Calculated properties

Crystal  Space group  System  Theory  E_vac − E_CBM [eV]
SrPdF6  R-3m  (11-20)-oriented surface, 10.9 Å thick film  PBEsol  6.8
La2Si3O9  C2/m  (11-2)-oriented surface, top layer O, then O and 2 O, from the bulk band edges  r²SCAN  2.1